[DFT (r2SCAN)] tetragonal Al11ZnTi4 [P4mm, no. 99]: Ti–Al nearest-neighbor distance = 2.72 Å, Al–Al nearest-neighbor distance = 2.75 Å, Ti–Zn nearest-neighbor distance = 2.75 Å
[r²SCAN+rVV10] film of NaCl-type neodymium monotelluride (100) on orthorhombic disilicon dinitride oxide (110): smallest cross-interface atomic separation = 2.27 Å, interface dipole potential = -1.52 eV
[DFT (PBEsol)] orthorhombic MoW4 [Fmmm, no. 69], +0.8% uniaxial strain along [010]: electronic DOS in a window of about ±0.2 eV centered on the Fermi energy = 0.505 states/eV per atom, strain energy = 1.096 meV per atom, stress along the uniaxial loading direction (positive for tension) = 2.951 GPa
[hybrid DFT (HSE06)] Cd2MgS2Te [Imm2]: D_calc = 4.415 g/cc, average distance from each atom to its closest neighbor = 2.538 Å, lattice parameter a = 4.286 Å, lattice constant b = 12.79 Å, unit cell dimension c = 6.048 Å, average distance from the Mg site to its 4 nearest neighbors = 2.606 Å
[DFT (LDA)] monoclinic Zn3CdMg2O6 [Pm, no. 6], neutral missing Mg atom (site 1 of 2), 24-atom cell: calculated largest gap near E_F = 1.182 eV, calculated highest occupied to lowest unoccupied eigenvalue gap = 0.000 eV
[DFT (r2SCAN)] orthorhombic Sn3CoFe2 [Cmmm, no. 65], Pt dopant on a Co site, 1 in 6: substitutional energy = -0.65 eV
[DFT (r2SCAN)] tetragonal Au4CuCa2Ge3 [P-4m2, no. 115]: ε_2^inter(0.5 eV) = 74, ε_2^inter(0.75 eV) = 33, ε_2^inter(1 eV) = 21, ε_2^inter(1.25 eV) = 16, ε_2^inter(1.5 eV) = 16, ε_2^inter(2 eV) = 14
[r²SCAN+rVV10] orthorhombic GeTe [Pnma, no. 62], (100) surface, outermost layer Ge, subsurface Te, from the bulk band edges: surface electron affinity (EA) = 4.11 eV; vs observed: GeTe (R3m): surface electron affinity = 4.2 eV (2e+20 carriers per cm³, from Al-Al2O3-GeTe junction, tunnelling)
[DFT (r2SCAN)] Li8Ti12B32F [R-3m]: modulus of elasticity in shear = 82 GPa, Young's modulus of elasticity = 201 GPa
[DFT (r2SCAN)] monoclinic HgCu2GeS3Se [Cm, no. 8] (remark: doubtful: the gap is so narrow that the bands may be inverted): m_h* (harmonic average over directions) = 0.371 m₀
[HSE06 + SOC] orthorhombic RuAsP [Pmn21, no. 31], conduction electrons: Seebeck coefficient α for a doping density of 1e+18/cm³ at 300 K = -481 uV/K, Seebeck coefficient α for a doping density of 1e+19/cm³ at 300 K = -290 uV/K, Seebeck coefficient α for a doping density of 1e+20/cm³ at 300 K = -130 uV/K, Seebeck coefficient α for a doping density of 1e+21/cm³ at 300 K = -33 uV/K
[DFT (r2SCAN)] Zr6C5 [C2/m], dilute Ni solute: E_sol(Ni_C) = 1.45 eV, heat of solution of nickel on the carbon sublattice at the solubility limit = 2.14 eV, misfit volume of substitutional nickel on the carbon sublattice = 8.3 Å3
[r²SCAN+rVV10] rhombohedral RhAgNa2Br6 [R3, no. 146]: splitting of the top two valence bands = 0.06 eV
[r²SCAN+rVV10 with HSE06 band edges] rhombohedral InTe [R3m, no. 160], I dopant on a Te site, site 3a at 0 0 0.49, in the growth that favours it most: defect formation energy of the +1 charge state for E_F at the valence band edge = 0.38 eV, defect formation energy of the 0 charge state for E_F at the valence band edge = 1.19 eV, defect formation energy of the -1 charge state for E_F at the valence band edge = 1.73 eV
[DFT (r2SCAN)] rhombohedral BiLi6Sb [R-3m, no. 166]: hull distance = 10 meV per atom, cohesive energy E_c = 2.46 eV per atom, D_calc = 4.26 g/cc, E_form (SOC) = -0.664 eV per atom
[DFT (r2SCAN)] monoclinic Sn3Pt7 [C2/m, no. 12]: mean Bader effective charge Q_B of Pt = -0.49 e, mean Bader effective charge Q_B of Sn = 1.14 e
[DFT (r2SCAN)] tetragonal Ti2Sc2CSb2 [I4/mmm, no. 139], 121Sb Mössbauer effect: δ_IS (Sb, rel. to InSb) = 1.89 mm/s, quadrupole coupling eQV_zz at the Sb site = 0.29 mm/s, EFG V_zz (Sb) = -0.65 ×10²¹ V/m², EFG asymmetry parameter η at the Sb site = 0.62
[LDA+SOC] monoclinic Ag2B2Te3Se [C2, no. 5] (remark: doubtful: it includes the strain energy of another functional's geometry): formation energy per atom = 0.18 eV per atom
[DFT (r2SCAN)] monoclinic Y6C2PTe3 [C2/m, no. 12]: second-order elastic constant C46 = 12.8 GPa
[r²SCAN+rVV10] Cu2CrS4 [P-42m], at 300 K: median mean free path of heat-carrying phonons = 46 nm, median group speed of heat-conducting phonon modes = 2.9 km s⁻¹, κ-weighted median phonon relaxation time = 16 ps
[DFT (r2SCAN)] trigonal ZnCuLaP2 [P3m1, no. 156], (10-12) surface, outermost layer P, subsurface Zn, from the bulk band edges: VBM depth below vacuum = 4.10 eV
[AMSET without the carriers' screening of phonons (r²SCAN's bands fitted to HSE06's, with spin-orbit coupling)] In3AsSe6 [P-1]: polar optical phonon (POP) fraction of intrinsic hole scattering at 600 K = 94 %, AMSET peak σS² along the most favorable axis divided by σS² along the least favorable axis at equal p-type doping and 600 K = 11.3, doping-optimised p-type AMSET power factor along the most favourable axis at 600 K = 10.8 μW/(cm K²), AMSET-predicted p-type electrical conductivity at a carrier density of 10¹⁹ cm⁻³ and T = 600 K = 12 S/cm, μ_h (p = 10¹⁹ cm⁻³, 600 K, AMSET) = 8 cm²/Vs
[DFT (r2SCAN)] rhombohedral Ca4GeSi [R-3m, no. 166]: band gap E_g neglecting spin-orbit coupling (r2SCAN) = 0.80 eV
[hybrid DFT (HSE06)] orthorhombic PbCs2ClI3 [Immm, no. 71]: calculated direct band gap = 2.587 eV, m_h* (harmonic average over directions) = 0.314 m₀